Calculated properties

Compound & Case & Functional & Remark & Result \\
\hline
amorphous InGaZnO (atomic ratio In:Ga:Zn:O = 14.3:14.3:14.3:57.1) & Ir replacing In & HSE06 & this method missed its lab check; a learned potential made the glass & standard deviation over sites of the vertical charge transition level above the VBM, charge +2 to +1 0.34 eV; standard deviation over sites of the vertical charge transition level above the VBM, charge +1 to +2 0.31 eV; standard deviation over sites of the vertical charge transition level above the VBM, charge 0 to +1 0.34 eV; standard deviation over sites of the vertical charge transition level above the VBM, charge -1 to 0 0.21 eV; standard deviation over sites of the vertical charge transition level above the VBM, charge -2 to -1 0.36 eV \\
amorphous TeO (atomic ratio Te:O = 33.3:66.7) & Cl replacing O & HSE06 & this method missed its lab check; a learned potential made the glass; only 2 of 6 sites gave a value & standard deviation over sites of the vertical charge transition level above the VBM, charge -1 to 0 0.12 eV \\